DFT results

B3 MgTe by PBEsol, with HSE06's band energies → ambipolar mobility 61 cm²/(V s)